Computed values

[r2SCAN+D4] coccinite (HgI₂): formation energy from the elements = -0.35 eV/atom [measured: formation enthalpy = -105 kJ/mol (α, tetragonal)]
[isotropic Eliashberg theory in PBEsol] AlIr₂La [R3̄m, no. 166]: superconducting Tc within the isotropic approximation to Eliashberg theory = 0.6 K
[DFT (PBE)] AlZn₂Zr [Fm3̄m, no. 225]: ρ = 6.13 g/cc, energy relative to the most stable decomposition products = 291 meV atom⁻¹, cohesive energy = 3.07 eV/atom, DOS(EF) = 0.69 per eV per atom
[DFT (PBEsol)] rock-salt SrSe: G_Hill = 29.21 GPa, VRH Young's modulus = 72.18 GPa, elastic stiffness coefficient c11 = 106.9 GPa, elastic stiffness coefficient c12 = 14.70 GPa, elastic stiffness coefficient c44 = 21.34 GPa, frequency of the highest optical mode at Γ in the computed cell = 149.1 cm-1
[HSE (25% exact exchange, 33% in cubic BN) defect energies in mass action] BAs:Be (N_Be = 10^18.55 cm⁻³, T_growth = 900 °C, anion share = 1) (remark: in holes, at the solubility limit): doping limit in cm⁻³ (log10) = 18.97
[DD-r2SCANH with spin-orbit coupling] CeBaCs₂O₄ [C2/m, no. 12]: calculated band gap Eg = 4.86 eV
[r2SCAN+rVV10] Sb₂TeSe₂ [R3̄m, no. 166]: ρ = 6.07 g/cc, cohesive energy = 2.89 eV/atom
[a learned potential, quasi-harmonic to first order, on a structure that the potential relaxed and DFT didn't] LaB₂C₄ [Cc, no. 9]: average linear thermal expansion coefficient at 300 K (machine-learning potential) = 2.7 ×10⁻⁶ K⁻¹, mean αL (ML potential, 300–1000 K) = 3.9 ×10⁻⁶ K⁻¹, average Grüneisen parameter at 300 K from a machine-learning potential = 0.66, thermal pressure coefficient αK_T at 300 K (MLIP) = 1.08 MPa/K